Simulation summary

AlTlSiO4 (Pnma), Pb_Tl defect; r²SCAN with HSE06 band edges (remark: further charges may be stable); unpaired electrons (charge +1) 0.00; unpaired electrons (charge 0) 1
BaSi2O2N2 (Pbcn), v_N defect; r²SCAN with HSE06 band edges; unpaired electrons (charge +3) 0.00; unpaired electrons (charge +2) 1; unpaired electrons (charge +1) 0.00; unpaired electrons (charge 0) 1; unpaired electrons (charge -1) 0.00
zinc-blende indium arsenide, Co_i defect; r²SCAN+rVV10 with HSE06 band edges (remark: further charges may be stable); unpaired electrons (charge +2) 3; unpaired electrons (charge +1) 2
rutile magnesium fluoride, v_F defect; r²SCAN with HSE06 band edges; unpaired electrons (charge +1) 0.00; unpaired electrons (charge 0) 1; unpaired electrons (charge -1) 0.00
VCa2O4Cl (Pbcm), Si_V defect; r²SCAN with HSE06 band edges (remark: further charges may be stable); unpaired electrons (charge 0) 1; unpaired electrons (charge -1) 0.00
AlCuP2Se6 (R3), Br_Se defect, Wyckoff site 9b, x = 0.01, y = 0.35, z = 0.15; r²SCAN+rVV10 with HSE06 band edges; unpaired electrons (charge +1) 0.00; unpaired electrons (charge 0) 1; unpaired electrons (charge -1) 0.00
Bi2BaO4 (C2/m), N_O defect, site multiplicity 4, Wyckoff letter i, coordinates 0.08, 0, 0.17; r²SCAN+rVV10 with HSE06 band edges; unpaired electrons (charge +3) 2; unpaired electrons (charge +2) 1; unpaired electrons (charge +1) 0.00; unpaired electrons (charge -1) 0.00
Ag2CdZn3Ga2S8 (P1), Ga vacancy, site 1a at 0.49 0.34 1.0; r²SCAN with HSE06 band edges; unpaired electrons (charge +2) 1; unpaired electrons (charge +1) 0.00; unpaired electrons (charge 0) 1; unpaired electrons (charge -1) 0.00; unpaired electrons (charge -2) 1; unpaired electrons (charge -3) 0.00